Simulation summary

## nickel (111) coating on shcherbinaite-structured vanadium pentoxide (001)
r2SCAN+rVV10 results
remark: this method failed a lab check: a work of adhesion's change between two substrates
separation work: 1.44 J/m²
work of adhesion Wad (at most 2γ_metal): 1.44 J/m²
angle of contact: 115 degrees

## Bi(0001) on C(111) (diamond structure)
r2SCAN+rVV10 results
remark: this method failed its lab check
separation work: 0.33 J/m²
work of adhesion Wad (at most 2γ_metal): 0.33 J/m²
angle of contact: 86 degrees
expt.: Bi on C (graphite): work of adhesion 0.095 J/m² (liquid metal, contact angle)

## cubic strontium titanate (110)/rhombohedral aluminum fluoride (10-14) stack
r2SCAN+rVV10 results
ideal work of separation (W_sep): 1.89 J/m²
shortest nearest-neighbor distance across the interface: 1.80 Å
interface dipole Δ: -3.66 eV

## cubic argon (111)/tetragonal Zr3GeO8 (101) stack, coincidence cell 3
r2SCAN+rVV10 results
ideal work of separation (W_sep): 0.233 J/m²
shortest nearest-neighbor distance across the interface: 3.07 Å
interface dipole Δ: -0.452 eV

## tetragonal CoPt (001)/tetragonal Cu2CdSiTe4 (001) stack
r2SCAN+rVV10 results
remark: this method failed a lab check: work of separation
ideal work of separation (W_sep): 1.84 J/m²

## body-centered cubic tungsten (110)/cubic rhodium silicide (110) stack
r2SCAN+rVV10 results
ideal work of separation (W_sep): 4.08 J/m²
shortest nearest-neighbor distance across the interface: 2.38 Å
ΔΦ (film relative to the substrate): -0.106 eV

## cubic lead sulfide (100)/cubic zinc telluride (100) stack
r2SCAN+rVV10 results
ideal work of separation (W_sep): 0.607 J/m²
shortest nearest-neighbor distance across the interface: 2.34 Å
interface dipole Δ: -0.772 eV

## rutile-type ruthenium dioxide (110)/tetragonal tin monoxide (001) stack
r2SCAN+rVV10 results
remark: this method failed a lab check: work of separation
ideal work of separation (W_sep): 1.28 J/m²

## Fm-3m Pt(111) on Pm-3m LaB6(111)
r2SCAN+rVV10 results
ideal work of separation (W_sep): 3.49 J/m²
shortest nearest-neighbor distance across the interface: 2.16 Å
ΔΦ (film relative to the substrate): 1.92 eV

## cubic cobalt disilicide (111)/zinc-blende boron nitride (110) stack
r2SCAN+rVV10 results
remark: this method failed a lab check: work of separation
ideal work of separation (W_sep): 1.14 J/m²

## α-GaF3 (10-14)/cubic barium selenide (100) stack
r2SCAN+rVV10 results
ideal work of separation (W_sep): 0.880 J/m²
shortest nearest-neighbor distance across the interface: 2.44 Å
interface dipole Δ: 3.33 eV

## Ag(111) on Mo2C(111) (ζ-Fe2N structure)
r2SCAN+rVV10 results
separation work: 2.37 J/m²
work of adhesion Wad (at most 2γ_metal): 2.37 J/m²
angle of contact: 23.7 degrees
film–substrate separation: 1.68 Å

## Pmn21 Cu2HgSiSe4(010) on P-3m1 SrMg2As2(10-11)
r2SCAN+rVV10 results
ideal work of separation (W_sep): 0.528 J/m²
shortest nearest-neighbor distance across the interface: 2.33 Å
interface dipole Δ: 0.833 eV

## cadmium (0001) coating on MnP-structured platinum silicide (011)
r2SCAN+rVV10 results
separation work: 1.42 J/m²
work of adhesion Wad (at most 2γ_metal): 0.92 J/m²
angle of contact: 0 degrees
film–substrate separation: 2.05 Å

## ε-ZnO2H2 (010)/hexagonal molybdenum ditelluride (0001) stack
r2SCAN+rVV10 results
ideal work of separation (W_sep): 0.39 J/m²
shortest nearest-neighbor distance across the interface: 2.88 Å
interface dipole Δ: 0.73 eV

## hexagonal indium nitride (10-10)/rhombohedral strontium nitride iodide (11-20) stack, coincidence cell 2
r2SCAN+rVV10 results
ideal work of separation (W_sep): 1.57 J/m²
shortest nearest-neighbor distance across the interface: 2.19 Å
interface dipole Δ: 1.81 eV